compound	space group	theory	result
SnSe2	Fd-3m	HSE06 + spin-orbit coupling	undoped Seebeck coefficient (600 K) -298 μV/K; undoped Seebeck coefficient (900 K) -243 μV/K
P-6m2 MoP(10-11) on Fm-3m VH2(111)	-	r²SCAN+rVV10	work of separation 2.62 J/m²; shortest distance across 1.91 Å; contact potential 0.18 eV